Computed values

* monoclinic GaAlS3 [Cc]: r²SCAN unit cell volume (Z = 4) 437.4 Å³
* LiBTe2 [R3m]: MACE-MPA-0 (machine-learned potential) unit cell volume (hexagonal axes) 281.9 Å³, number of atoms in the cell 12
* tetragonal Pd9InSn2 [P4/mmm]: r²SCAN unit cell volume 193.0 Å³, number of atoms in the cell 12
* trigonal AlInN2 [P3m1]: GGA-PBEsol unit cell volume 51.62 Å³, number of atoms in the cell 4
* ZrTiAs2 [P-3m1]: r²SCAN unit cell volume 77.12 Å³, number of atoms in the cell 4
* tetragonal Sr2AlO3H [I4mm]: r²SCAN unit cell volume (14 atoms) 181.0 Å³
* orthorhombic FeS (iron(II) sulfide) [Pnma]: PET-OMat-S (machine-learned potential) unit cell volume 109.3 Å³, number of formula units Z 4
* rhombohedral Hf3ZrNi7Ge6 [R-3m]: SevenNet-l3i5 (machine-learned potential) unit cell volume (hexagonal axes) 723.6 Å³, number of formula units Z 3